Calculated properties

VO(OH)2 (C2/c) by r2SCAN+U+rVV10 → isochoric specific heat at 298 K 0.784 J/(g K)
ScNbCN (P-3m1), 4 + 4 superlattice by DFT (r2SCAN) → formation energy -1.28 eV/atom